1. Ge1 Sc3 (Pnma, No. 62): PET-OMat corrected by r2SCAN, by thermodynamic integration m.p. calculated with a potential corrected by density functional theory 1283 K, latent heat of melting from a potential corrected by density functional theory 39.2 kJ/mol, volume change on melting (DFT-corrected potential) -0.10 %
2. IrPt2 (P-3m1): PET-MAD corrected by r2SCAN, by thermodynamic integration m.p. calculated with a potential corrected by density functional theory 1219 K, latent heat of melting from a potential corrected by density functional theory 55.8 kJ/mol, volume change on melting (DFT-corrected potential) 5.5 %